{"compound": "ZnAs2Te", "space_group": "R3m, rhombohedral", "system": "biaxial ε∥ = -0.5%, (0001) plane", "method": "r²SCAN+D4", "hole mass (harmonic mean over directions) [m_e]": 0.252, "energy relative to the unstrained cell [meV/atom]": 0.493, "mean in-plane stress, positive in tension [GPa]": -0.588}
{"compound": "BiMoN3", "space_group": "Ama2, orthorhombic", "method": "GGA-PBEsol", "hole mass (harmonic mean over directions) [m_e]": 0.440, "median energy of the optical transitions [eV]": 3.377}